Calculated properties

trigonal SrCa2Bi2 (P-3m1); r²SCAN+rVV10; mean phonon frequency (Sr) 90 cm-1; mean phonon frequency (Ca) 160 cm-1; mean phonon frequency (Bi) 68 cm-1